DFT results

We ran r2SCAN on ZrPd2Si2 (Cmc21) and found that its conventional cell volume is 316.6 Å³, its number of formula units Z is 4 and its volume per atom is 15.83 Å³.
When Si3Ge5 (P-43m) is calculated with PBE, the conventional cell volume is 178.8 Å³ and the number of formula units Z is 1.
When Co13Ga9 (C2/m) is calculated with r2SCAN, the conventional cell volume (44 atoms) is 536.4 Å³.
We ran HSEsol on MgCd7In16Br32 (C2/m) and found that its conventional cell volume (112 atoms) is 3560 Å³.
We ran r2SCAN on CsYW2O8 (P-3m1) and found that its conventional cell volume is 258.1 Å³ and its number of atoms in the cell is 12.
When Zr2PtIrSi2 (Pmn21) is calculated with PBEsol, the conventional cell volume (12 atoms) is 191.0 Å³.
When Y2AsSb (P-6m2) is calculated with PET-MAD-S 1.6 (machine-learned potential), the conventional cell volume is 442.6 Å³ and the number of atoms in the cell is 16.
When Rb2PtSi2 (P-3m1) is calculated with r2SCAN, the conventional cell volume (5 atoms) is 203.4 Å³.
We ran EAM (force field) on B2 TiAu and found that its conventional cell volume (2 atoms) is 36.14 Å³ and its volume per atom is 18.07 Å³.
We ran PBEsol on Rh4NiCu (P3m1) and found that its conventional cell volume is 77.16 Å³ and its number of atoms in the cell is 6.
When Ag2Al (Cmmm) is calculated with PET-MAD-S 1.6 (machine-learned potential), the conventional cell volume (12 atoms) is 198.3 Å³ and the volume per atom is 16.52 Å³.
We ran Stillinger-Weber (force field) on sphalerite (ZnS) and found that its conventional cell volume is 158.0 Å³ and its number of formula units Z is 4.
We ran PBEsol on Sr2CaPd3Si6 (C2/m) and found that its conventional cell volume is 473.6 Å³ and its number of formula units Z is 2.
We ran r2SCAN0 on brucite Mg(OH)2 and found that its conventional cell volume (Z = 1) is 39.45 Å³.
When 51R-SiC is calculated with GFN1-xTB (tight binding), the conventional cell volume (hexagonal axes) is 1151 Å³ and the number of formula units Z is 51.
We ran r2SCAN on MgHgS2 (R3m) and found that its conventional cell volume (hexagonal axes) is 291.5 Å³ and its number of formula units Z is 3.
When (HBr)(HI) (Pmn21) is calculated with r2SCAN+rVV10, the conventional cell volume is 199.1 Å³ and the number of formula units Z is 2.
When Pt5Cd (Cmmm) is calculated with LAK, the conventional cell volume is 200.6 Å³ and the number of formula units Z is 2.
We ran r2SCAN on La5Ni6MoN18 (Cm) and found that its conventional cell volume (Z = 2) is 948.6 Å³ and its volume per atom is 15.81 Å³.
When Mg2Si (Fm-3m) is calculated with PBEsol, the conventional cell volume is 253.0 Å³ and the number of atoms in the cell is 12.
When Ir3Sn4 (Pnma) is calculated with PBEsol, the conventional cell volume (28 atoms) is 541.2 Å³.
When MgLaCuAs2 (P3m1) is calculated with PET-MAD-S 1.6 (machine-learned potential), the conventional cell volume is 111.5 Å³ and the number of atoms in the cell is 5.
When YOCl (R-3m) is calculated with r2SCAN+rVV10, the conventional cell volume (hexagonal axes) is 344.6 Å³ and the number of formula units Z is 6.
We ran r2SCAN on MgTiTeO6 (P312) and found that its conventional cell volume (9 atoms) is 100.7 Å³.
When wurtzite BP is calculated with PW91, the conventional cell volume is 48.15 Å³ and the number of atoms in the cell is 4.
We ran HSE06 on BaCaSe2 (R-3m) and found that its conventional cell volume (hexagonal axes) is 373.2 Å³ and its number of formula units Z is 3.
We ran r2SCAN+SOC on Zr3In2Si (P4/mmm) and found that its conventional cell volume (6 atoms) is 123.1 Å³ and its volume per atom is 20.51 Å³.
When KBaScPoO6 (R-3m) is calculated with r2SCAN, the conventional cell volume (hexagonal axes, Z = 6) is 916.2 Å³.
We ran vdW-DF3-opt2 on Li3Ag2H2 (R-3m) and found that its conventional cell volume (hexagonal axes, Z = 3) is 244.0 Å³ and its volume per atom is 11.62 Å³.
We ran r2SCAN on CaGe2O5 (Pbam) and found that its conventional cell volume is 347.2 Å³ and its number of formula units Z is 4.
We ran PBEsol on TbIr2B2 (Fddd) and found that its conventional cell volume (40 atoms) is 575.3 Å³.
We ran r2SCAN+rVV10 on Ag4Se (P-1) and found that its conventional cell volume (10 atoms) is 200.0 Å³.